* NaLiAg2S2 (space group P-4m2): r²SCAN+rVV10 share of S p in the valence edge 67 %, share of Ag d in the valence edge 30 %